Computed values

Calculations on cesium zirconate (Cmcm) (at 300 K) with DFT-r2SCAN yield a 50% quantile of the κL-weighted phonon frequency distribution of 212 cm^-1 and a 90% quantile of the κL-weighted phonon frequency distribution of 445 cm^-1.
Calculations on Ge3O4 (P42/mbc) (at 600 K) with DFT-r2SCAN yield a 50% quantile of the κL-weighted phonon frequency distribution of 52 cm^-1 and a 90% quantile of the κL-weighted phonon frequency distribution of 211 cm^-1.